Compound	Space group	Functional	Result
tetragonal USn₃	P4/mmm, tetragonal	HSE06 hybrid DFT	cell volume 102.6 Å³; number of formula units Z 1
zinc-blende aluminum phosphide	-	r2SCAN+D3(BJ)	cell volume 162.7 Å³; number of atoms in the cell 8; volume per atom 20.34 Å³